First-principles data

We ran r2SCAN on TaYEu2O7 [#63] and found that its magnetization is 0.94 T.
When V3ZrO9 [#9] is calculated with r²SCAN+U, the magnetization is 0.053 T.
When MnZn2AgS4 [#121] is calculated with r2SCAN, the magnetization is 0.28 T and the spin polarization at the Fermi level is 100 %.
We ran r²SCAN+rVV10 on Eu(NO3)3 [P21/c] and found that its magnetization is 0.42 T.
When TaNiIrGa [I-4m2] is calculated with r2SCAN, the magnetization is 0.21 T and the spin polarization at the Fermi level is 5 %.
When AlZnY [#46] is calculated with r2SCAN, the magnetization is 0.052 T and the spin polarization at the Fermi level is 22 %.
We ran r²SCAN+rVV10 on C30H22Co2N4O10 [P-1] and found that its magnetization is 0.12 T.
When UCs2I2Cl4 [#139] is calculated with r²SCAN+U, the magnetization is 0.065 T.
We ran r2SCAN on Au3Eu7 [#186] and found that its magnetization is 1.84 T and its spin polarization at the Fermi level is 64 %.
We ran r2SCAN on ZnNi4La [#216] and found that its magnetization is 0.10 T and its spin polarization at the Fermi level is -48 %.
When VNi3Se2S2 [#35] is calculated with r2SCAN, the magnetization is 0.22 T and the spin polarization at the Fermi level is -66 %.
We ran r2SCAN on Ce3NCl3 [#11] and found that its magnetization is 0.24 T and its spin polarization at the Fermi level is 88 %.
We ran r2SCAN on AmNaKF6 [#2] and found that its magnetization is 0.46 T.
We ran r2SCAN on WFe2Ni [I-4m2] and found that its magnetization is 0.80 T and its spin polarization at the Fermi level is -35 %.
When PtBa2Li2O6 [#166] is calculated with r2SCAN, the magnetization is 0.16 T and the spin polarization at the Fermi level is -100 %.
When (NH4)2MnF6 [P63mc] is calculated with r²SCAN+U+rVV10, the magnetization is 0.26 T.